{"formula": "Li2ZnSiSe4", "sg": "I-42m", "case": "(101) surface, against: water", "xc": "band alignment (HSE06, as a correction to r2SCAN+rVV10)", "remark": "about 1.2 eV less on a face of like energy", "minimum HSE06 band-edge margin of the lowest-energy surface for straddling the water redox potentials at neutral pH [eV]": 0.49}